Computed values

1. Hg3ZnS4 (Cm), (010) surface, 10.1 Å film: SCAN+rVV10 surface ionization potential (IP) 5.88 eV
2. copper tungstate (CuWO$_4$) (P$\bar{1}$, no. 2), (001) slab, O-terminated, with Cu beneath, from the bulk band edges: HSE surface ionization potential (IP) 7.63 eV